As₂SrV₂ (space group I4/mmm, No. 139)
functional: r2SCAN
mean interband ε2 from 800 to 2500 nm: 13

GaLi₄ (space group R3̄m, No. 166)
functional: r2SCAN
mean Bader charge (Li): 0.83 e
mean Bader charge (Ga): -3.34 e